* Lu2Te3 in R-3m: MACE-MPA-0+D3(BJ) (machine-learned potential) mean atomic volume 34.1 Å³ per atom
* YbGa$_{2}$Al$_{2}$ in I4/mmm: r2SCAN bare plasma frequency ω$_{pl}$ 3.91 eV, square root of the mean-square Fermi velocity 6.13 ×10⁵ m/s, ρ·λ 21.5 ×10⁻¹⁶ Ω m², min. plasma freq. 3.32 eV, maximum Drude plasma frequency 4.18 eV, product of bulk resistivity and mean free path (ρ$_{0λ}$) along the optimal axis 19.8 ×10⁻¹⁶ Ω m²
* Ir$_{2}$Rh$_{2}$Cu in Cm, at 20 GPa: PET-OMAD-S (machine-learned potential) (remark: without LO-TO splitting) highest phonon wavenumber at q = 0 (without LO–TO splitting) 261 1/cm
* Ba$_{2}$Pd$_{3}$P$_{3}$ in Immm: r2SCAN nearest-neighbour P–P distance 2.30 Å, Pd–P nearest-neighbor distance 2.47 Å, Ba–Pd nearest-neighbor distance 3.23 Å, Ba–P nearest-neighbor distance 3.27 Å
* Rb$_{2}$ZrBr$_{6}$ in Fm$\bar{3}$m: HSE06 calculated band gap E$_{g}$ 3.94 eV
* MgTe in R3m, substitutional Bi on the Te site (site 1 of 3), 1 in 21: r²SCAN+D3(BJ) calculated max. energy gap near E$_{F}$ 1.773 eV, calculated highest occupied to lowest unoccupied eigenvalue gap 0.502 eV [lab value: undoped MgTe (phase not stated): band gap = 3.49 eV]
* AlSiCN in P3m1, (10-10) surface: r2SCAN (remark: may be polar) γ$_{surf}$ 2.79 J/m²
* Zr7As4 in C2/m: r2SCAN C44 89.7 GPa, C55 70.4 GPa, C66 85.3 GPa, C15 -4.6 GPa, C25 3.9 GPa, C35 10.1 GPa
* BaPt$_{4}$In in F$\bar{4}$3m: r2SCAN real dielectric function ε$_{1}$(633 nm) 7.1, imaginary part of the dielectric function at 633 nm 27
* sulvanite Cu$_{3}$NbTe$_{4}$ in P$\bar{4}$3m: r²SCAN+rVV10 B$_{0}$ 38 GPa
* In(101) on top of MgSiN$_{2}$(010) (β-NaFeO2 type): r²SCAN+rVV10 equilibrium interface separation d$_{eq}$ 2.24 Å
* AgZnCdTlS$_{4}$ in Ama2: r2SCAN mean atomic volume 23.9 Å³ per atom
* Ba2NbWN5 in Cmc21: r²SCAN+SOC SOC-induced valence-band spin splitting 41 meV, conduction-band spin splitting Δ$_{c}$ 91 meV, linear spin-splitting coefficient of the conduction band 0.80 eV Å
* AuS in C2/m, temperature: 300, mass of: S, mass: 79.0: Boltzmann equation in r²SCAN+rVV10, with S's mass set to 79 directionally averaged κ$_{L}$ at room temperature from the r2SCAN phonon BTE with one element's mass altered 10.95 W/(m·K), maximum directional κ$_{L}$ at room temperature from the r2SCAN phonon Boltzmann transport equation with one element's mass modified 22.36 W/(m·K), lattice thermal conductivity along the least conductive direction at room temperature (BTE, r2SCAN, one element's atomic mass modified) 1.82 W/(m·K), κ$_{L}$,max/κ$_{L}$,min at room temperature (r²SCAN, BTE, mass of one element modified) 12.28, κ$_{lat}$ (avg., isotopically pure, 300 K, r2SCAN-BTE, mass of one element modified) 11.01 W/(m·K), mean fractional linewidth ⟨Γ/ω⟩ at room temperature from the phonon BTE (r2SCAN, one element assigned a different mass) 0.55 %
* Ba4CaMo3O12 in Immm: HSE06 max abs(m) in Mo atomic spheres 0.95 μB
* La$_{2}$Si$_{2}$O$_{7}$ in C2/m: r²SCAN shifted to the HSE06 gap refractive index at 589 nm at 6° to the c axis 1.72, n (E ∥ b, λ = 589 nm) 1.78, n (λ = 589 nm, E nearly ⊥ bc) 1.78 [lab value: La2Si2O7 (phase not stated): refractive index = 1.752 (at 589 nm, least principal value)]